{"formula": "BiCuO3", "sg": "Pnma", "case": "(001) surface, ending in half a plane of Bi2Cu2 over O, 2 O, 2 O, O, Bi2Cu2 and O", "xc": "r²SCAN", "out-of-plane displacement of outer bismuth atoms (positive away from the slab centre) [Å]": 0.04, "out-of-plane displacement of outer copper atoms (positive away from the slab centre) [Å]": -0.52}
{"formula": "BaAgSeF", "sg": "P4/nmm, no. 129", "case": "(101) surface, outermost layer Ba, subsurface AgF", "xc": "r²SCAN", "out-of-plane displacement of outer barium atoms (positive away from the slab centre) [Å]": -0.22}
{"formula": "CaV₂O₄", "sg": "Fddd, no. 70", "case": "(001) surface, outermost layer half a layer of Ca, subsurface 2 O", "xc": "r2SCAN+U", "out-of-plane displacement of outer calcium atoms (positive away from the slab centre) [Å]": -1.28}
{"formula": "CrF₄", "sg": "C2/c, no. 15", "case": "(310) surface, outermost layer F, subsurface half a layer of F, F, half a layer of F, F, F, Cr₂F, 2 F, half a layer of F, F, 2 Cr, 3 F, half a layer of F and F", "xc": "r2SCAN+U+rVV10", "out-of-plane displacement of outer fluorine atoms (positive away from the slab centre) [Å]": 0.02}
{"formula": "ZnHfN₂", "sg": "I4₁/amd, no. 141", "case": "(101) surface, outermost layer ZnN, subsurface HfN", "xc": "r²SCAN", "out-of-plane displacement of outer nitrogen atoms (positive away from the slab centre) [Å]": -0.04, "out-of-plane displacement of outer zinc atoms (positive away from the slab centre) [Å]": -0.27}
{"formula": "Al₂SiO", "sg": "I4̄2d, no. 122", "case": "(001) surface, outermost layer half a layer of Al, subsurface SiO", "xc": "r²SCAN", "out-of-plane displacement of outer aluminum atoms (positive away from the slab centre) [Å]": -0.97}
{"formula": "ZrNbP", "sg": "Pnma, no. 62", "case": "(001) surface, outermost layer Zr, subsurface P", "xc": "r²SCAN", "out-of-plane displacement of outer zirconium atoms (positive away from the slab centre) [Å]": -0.20}
{"formula": "FeB2", "sg": "Pnma", "case": "(010) surface, ending in B over Fe", "xc": "r²SCAN", "out-of-plane displacement of outer boron atoms (positive away from the slab centre) [Å]": -0.48}
{"formula": "NaCl-type YBi", "case": "(110) surface, outermost layer YBi, subsurface YBi", "xc": "r2SCAN+rVV10", "out-of-plane displacement of outer yttrium atoms (positive away from the slab centre) [Å]": -0.23, "out-of-plane displacement of outer bismuth atoms (positive away from the slab centre) [Å]": 0.22}